| compound | space group | theory | density [g/cm³] |
|---|---|---|---|
| tetragonal NiInGaO4 | P4_122, No. 91 | r2SCAN+U | 6.48 |